Simulation summary

Compound & Space group & Functional & Remark & Result \\
\hline
ZrP2Se6 & R3 & r2SCAN+rVV10 & - & elastic constant C15 2.6 GPa \\
monoclinic PdLa2Si2 & C2/m, monoclinic & r2SCAN & - & elastic constant C11 122 GPa; elastic constant C12 53.1 GPa; elastic constant C13 49.9 GPa; elastic constant C22 129 GPa; elastic constant C23 52.3 GPa; elastic constant C33 117 GPa \\
orthorhombic Zn9Au2Y3 & Immm, orthorhombic & r2SCAN & - & elastic constant C11 162 GPa; elastic constant C12 77.0 GPa; elastic constant C13 49.2 GPa; elastic constant C22 120 GPa; elastic constant C23 71.3 GPa; elastic constant C33 172 GPa \\
orthorhombic SnCoY & Pnma, orthorhombic & r2SCAN & - & elastic constant C11 132 GPa; elastic constant C12 40.6 GPa; elastic constant C13 49.9 GPa; elastic constant C22 169 GPa; elastic constant C23 54.8 GPa; elastic constant C33 115 GPa \\
monoclinic Au6Pd2V & C2/m, monoclinic & r2SCAN & - & elastic constant C11 184 GPa; elastic constant C12 142 GPa; elastic constant C13 133 GPa; elastic constant C22 192 GPa; elastic constant C23 139 GPa; elastic constant C33 192 GPa \\
orthorhombic CdBaS2 & Pnma, orthorhombic & r2SCAN+rVV10 & - & elastic constant C11 77.3 GPa; elastic constant C12 30.7 GPa; elastic constant C13 25.5 GPa; elastic constant C22 97.4 GPa; elastic constant C23 38.4 GPa; elastic constant C33 70.1 GPa \\
monoclinic Ta2CrO6 & P2_1/c, monoclinic & r2SCAN+U & - & elastic constant C46 -22.4 GPa \\
orthorhombic InSmBa2Te5 & Cmc2_1, orthorhombic & r2SCAN+rVV10 & - & elastic constant C44 14.3 GPa; elastic constant C55 29.9 GPa; elastic constant C66 19.1 GPa \\
orthorhombic K2Al2O7H6 & Aea2, orthorhombic & r2SCAN & - & elastic constant C11 65.1 GPa; elastic constant C12 12.6 GPa; elastic constant C13 15.2 GPa; elastic constant C22 89.0 GPa; elastic constant C23 17.9 GPa; elastic constant C33 62.7 GPa \\
orthorhombic VY3B7 & Cmcm, orthorhombic & r2SCAN & - & elastic constant C44 163 GPa; elastic constant C55 170 GPa; elastic constant C66 152 GPa \\
tetragonal IrRh5Fe2 & I4/mmm, tetragonal & r2SCAN & - & elastic constant C11 460 GPa; elastic constant C12 105 GPa; elastic constant C13 198 GPa; elastic constant C33 376 GPa; elastic constant C44 173 GPa; elastic constant C66 83.7 GPa \\
orthorhombic Ga2ZnAgMg & Cmcm, orthorhombic & r2SCAN & - & elastic constant C11 123 GPa; elastic constant C12 42.0 GPa; elastic constant C13 54.2 GPa; elastic constant C22 108 GPa; elastic constant C23 54.1 GPa; elastic constant C33 101 GPa \\
LaMgB3O7 & Cmme & r2SCAN & - & elastic constant C11 376 GPa; elastic constant C12 132 GPa; elastic constant C13 86.5 GPa; elastic constant C22 446 GPa; elastic constant C23 86.1 GPa; elastic constant C33 363 GPa \\
rhombohedral AgCN (silver cyanide) & R3m, rhombohedral & r2SCAN+rVV10 & elastically unstable & elastic constant C11 22.4 GPa; elastic constant C12 9.8 GPa; elastic constant C13 20.2 GPa; elastic constant C33 423 GPa; elastic constant C44 -0.8 GPa; elastic constant C14 -1.1 GPa \\
tetragonal Pd2EuSi2 & I4/mmm, tetragonal & r2SCAN & - & elastic constant C11 175 GPa; elastic constant C12 69.1 GPa; elastic constant C13 92.8 GPa; elastic constant C33 185 GPa; elastic constant C44 65.7 GPa; elastic constant C66 36.4 GPa \\
monoclinic C8H12I2 & C2/c, monoclinic & r2SCAN+rVV10 & - & elastic constant C46 1.2 GPa \\
tetragonal GaCo5Zr2B2 & P4/mbm, tetragonal & r2SCAN & - & elastic constant C11 307 GPa; elastic constant C12 88.8 GPa; elastic constant C13 164 GPa; elastic constant C33 332 GPa; elastic constant C44 127 GPa; elastic constant C66 112 GPa \\
orthorhombic VSr2N3 & Cmcm, orthorhombic & r2SCAN & - & elastic constant C44 60.3 GPa; elastic constant C55 45.9 GPa; elastic constant C66 25.4 GPa \\
hexagonal Cd(OH)Cl (cadmium hydroxychloride) & P6_3mc, hexagonal & r2SCAN+rVV10 & - & elastic constant C11 99.7 GPa; elastic constant C12 53.1 GPa; elastic constant C13 34.4 GPa; elastic constant C33 52.1 GPa; elastic constant C44 15.0 GPa \\
Ba4CaCu2Cr4F28 & C2 & r2SCAN+U & - & elastic constant C46 1.4 GPa \\
triclinic C22H18CuN2O18Yb2 & P-1, triclinic & r2SCAN+rVV10 & - & elastic constant C45 1.8 GPa; elastic constant C46 7.4 GPa; elastic constant C56 7.9 GPa \\
monoclinic FeLa3C4 & C2/m, monoclinic & r2SCAN & - & elastic constant C44 53.3 GPa; elastic constant C55 42.3 GPa; elastic constant C66 17.4 GPa; elastic constant C15 -34.9 GPa; elastic constant C25 11.9 GPa; elastic constant C35 15.8 GPa \\
orthorhombic LiBa2AlC4N8 & P2_12_12_1, orthorhombic & r2SCAN & - & elastic constant C11 50.3 GPa; elastic constant C12 39.0 GPa; elastic constant C13 32.8 GPa; elastic constant C22 87.3 GPa; elastic constant C23 38.6 GPa; elastic constant C33 75.8 GPa \\
SrNi3As2 & C2/m & r2SCAN & - & elastic constant C46 1.0 GPa \\
monoclinic IrRh4Ni5 & C2/m, monoclinic & r2SCAN & - & elastic constant C11 404 GPa; elastic constant C12 183 GPa; elastic constant C13 125 GPa; elastic constant C22 349 GPa; elastic constant C23 189 GPa; elastic constant C33 411 GPa \\
monoclinic Eu5Li2O8 & C2/m, monoclinic & r2SCAN & - & elastic constant C46 -19.5 GPa \\
rhombohedral Rh4LaO8 & R-3m, rhombohedral & r2SCAN & - & elastic constant C11 282 GPa; elastic constant C12 96.6 GPa; elastic constant C13 66.6 GPa; elastic constant C33 131 GPa; elastic constant C44 39.0 GPa; elastic constant C14 -16.9 GPa \\
orthorhombic SnRhMg3 & Cmcm, orthorhombic & r2SCAN & - & elastic constant C44 34.9 GPa; elastic constant C55 54.5 GPa; elastic constant C66 31.1 GPa \\
ilmenite silver bismuthate & - & r2SCAN & - & elastic constant C15 -0.6 GPa \\
Sc3ZnC2 & P63/mmc & r2SCAN & - & elastic constant C11 190 GPa; elastic constant C12 70.6 GPa; elastic constant C13 52.4 GPa; elastic constant C33 79.4 GPa; elastic constant C44 1.0 GPa \\
SrZr3N4 & R-3m & r2SCAN & - & elastic constant C11 398 GPa; elastic constant C12 108 GPa; elastic constant C13 110 GPa; elastic constant C33 397 GPa; elastic constant C44 138 GPa; elastic constant C14 -17.2 GPa \\
monoclinic NiAgSrF6 & P2_1/c, monoclinic & r2SCAN+U & - & elastic constant C44 27.8 GPa; elastic constant C55 34.6 GPa; elastic constant C66 19.0 GPa; elastic constant C15 5.9 GPa; elastic constant C25 -0.4 GPa; elastic constant C35 13.8 GPa \\